First-principles data

We ran DFT-r2SCAN on thallium tantalum selenide (TlTaSe2) (space group P6_3/mmc, #194) and found that its density is 9.68 g/cm3, its cohesive energy is 4.55 eV/atom and its Fermi-level density of states is 0.42 per eV per atom.

We ran DFT-r2SCAN on Hf2MnCo4Sn intermetallic (space group Fd-3m, #227) and found that its density is 11.02 g/cm3, its signed distance to the hull of all other phases (positive above) is -4 meV atom⁻¹, its cohesive energy is 5.13 eV/atom and its Fermi-level density of states is 0.20 per eV per atom.

We ran DFT-r2SCAN on strontium cadmium arsenide (SrCd2As2) (space group P-3m1, #164) and found that its density is 5.93 g/cm3, its signed distance to the hull of all other phases (positive above) is -92 meV atom⁻¹ and its cohesive energy is 2.72 eV/atom.

We ran DFT-r2SCAN on polydymite (Ni3S4) and found that its density is 4.84 g/cm3, its signed distance to the hull of all other phases (positive above) is -23 meV atom⁻¹, its cohesive energy is 4.17 eV/atom and its Fermi-level density of states is 0.41 per eV per atom. Measurements on it find a density of 4.7458 g/cm³ (300 K).